Calculated properties

F incorporated on the O sublattice (F<sub>O</sub>) in triclinic Mo<sub>2</sub>Ag<sub>2</sub>O<sub>7</sub> (site 2i at 0.17 0.05 0.67, in equilibrium with the phases into which the crystal would decompose) was studied in r2SCAN with HSE06 band edges (remark: further charges may be stable), where its formation energy with Fermi level in mid gap equals 0.39 eV.

Within r2SCAN with HSE06 band edges, N incorporated on the O sublattice (N<sub>O</sub>) in ZnSeO<sub>3</sub> [Pnma] (site 8d at 0.19 0.08 0.37, in the growth that favours it most) is found to have a formation energy with Fermi level in mid gap of 3.04 eV.